tetragonal Rh₂VO₆ (P4₂/mnm) | DFT (r2SCAN) | shear modulus: 97 GPa | Young's modulus: 259 GPa
monoclinic CsKTl₂F₄ (P2/m) | r2SCAN + SOC | valence spin splitting: 0.00 meV | valence spin splitting coefficient α: 0.00 eV Å | conduction spin splitting: 0.00 meV | conduction spin splitting coefficient α: 0.00 eV Å
chalcopyrite In₀.₅Al₀.₅As, silicon incorporated on the aluminum sublattice (SiAl) | DD-RSH-CAM | transition level above valence band (+1/0): 1.79 eV | transition level below conduction band (+1/0): 0.00 eV
Cd3Zn2Se4Te (Cm), at 2 GPa | Stillinger-Weber (force field) (remark: without LO-TO splitting) | highest zone-center phonon frequency: 316 cm-1
Ba2Cu7(AsO4)6 (P-1) | r2SCAN+U | mean Bader basin volume (Ba): 23.6 Å³ | mean Bader basin volume (Cu): 10.3 Å³ | mean Bader basin volume (As): 7.4 Å³ | mean Bader basin volume (O): 14.1 Å³
tetragonal YIrPtSi₂ (P4/nmm) | DFT (r2SCAN) | shear modulus: 82.0 GPa | Young's modulus: 214 GPa | Poisson ratio: 0.31 | density: 10.5 g/cm³ | hydrostatic bulk modulus: 184 GPa | universal anisotropy index: 0.06
orthorhombic Mn₂CoSn₃ (Cmmm) | DFT (PBEsol) | density of states within about 0.4 eV of the Fermi level: 0.747 states/eV per atom | spin polarisation near the Fermi level: -42.70 % | largest spin moment on one atom: 2.227 μB
monoclinic MgSiAsP (Cc), 600 K | DFT (r2SCAN) | median free path (heat carriers): 93 nm | median speed (heat carriers): 3.4 km/s | median lifetime (heat carriers): 22 ps